| Compound | Symmetry | Case | Functional | Result |
|---|---|---|---|---|
| HgZnSe2 | Cm | at 4 GPa | mTASK | calculated VBM–CBM gap 1.22 eV |
| EuNpO$_{4}$ | R$\bar{3}$m, rhombohedral | - | r²SCAN+U | wavelength of the dip in reflectivity 510 nm; dip reflectivity R$_{dip}$ 19 % |